Simulation summary

derived from perturbation theory for the dielectric response (r2SCAN) run on rhombohedral Ni2RbSe3 [R-3m, #166] finished: maximum refractive index n over all polarization directions = 4.06, mean Born dynamical charge on Ni = 0.30 e
PBE+D3(BJ) run on ZrNCl [R-3m], sheet, 1 layer finished: cleavage energy Ecl = 0.28 J/m^2
r2SCAN+rVV10 run on rhombohedral UHg2O4 [R-3m, #166] finished: shear modulus μ = 12.4 GPa, elastic modulus = 36 GPa
DFT-r2SCAN run on calcite-type indium borate finished: formation energy from the elements = -2.29 eV per atom
DFT (LDA) run on monoclinic ordered Hf0.5Zr0.5S0.5Se1.5 [Pm, #6], two-dimensional crystal, 2 layers finished: calculated Eg (direct) = 0.355 eV
DFT-r2SCAN run on monoclinic Sr2Na2TeS4 [C2/m, #12] finished: formation energy from the elements = -1.45 eV per atom
DFT-PBEsol run on rutile vanadium dioxide finished: lattice constant a = 4.537 Å, cell length c = 2.804 Å, volumetric mass density = 4.771 g cm⁻³, average nearest-neighbour interatomic distance = 1.905 Å; vs experiment: a = 4.55, c = 2.86 Å (rutile, high-temperature phase, above 68 C), density 4.65 g/cm³ (tetragonal, theoretical density)
DFT-r2SCAN run on orthorhombic ZnFe2Mn5C2 [Immm, #71] finished: volumetric mass density = 6.55 g cm⁻³, energy above the convex hull of competing phases = 98 meV/atom, cohesive energy (E_coh) = 4.20 eV per atom, density of states at the Fermi level = 0.73 per eV per atom
DFT-HSE06 run on monoclinic tantalum pentoxide [C2, #5] finished: calculated band gap = 3.89 eV; vs experiment: Ta2O5 (phase not stated): band gap 4.0 eV
DFT-PBEsol run on tetragonal PtRuZrSi2 [I-4m2, #119] (remark: without LO-TO splitting) finished: highest Γ-point phonon frequency = 551 cm⁻¹
VASP (PBEsol with hybrid band edges) run on 40% GaAs-alloyed AlAs:Be (N_Be = 10^19 cm⁻³, T_growth = 600 °C, anion share = 0.5) finished: log10 hole carrier concentration (cm-3) = 18.31, log10 of the solubility limit in cm⁻³ = 18.56, dopant supersaturation = 0.0678 eV
DFT-r2SCAN run on Zn2GaTe2SeI [Cm] finished: volumetric mass density = 5.23 g cm⁻³, cohesive energy (E_coh) = 2.62 eV per atom
DFT-r2SCAN run on tetragonal Rh2TcMo [P4/mmm, #123] finished: formation energy from the elements = -0.17 eV per atom
DFT-r2SCAN run on tetragonal Bi2U3N2 [I4/mmm, #139] finished: volumetric mass density = 12.26 g cm⁻³, energy above the convex hull of competing phases = 50 meV/atom, cohesive energy (E_coh) = 5.44 eV per atom, density of states at the Fermi level = 0.89 per eV per atom
DFT-r2SCAN run on Cs2BrClF2 [P4/mmm] finished: magnetization M = 0.00 Bohr magnetons per atom
DFT-r2SCAN run on cubic HgCu [Pm-3m, #221] finished: magnetization M = 0.00 Bohr magnetons per atom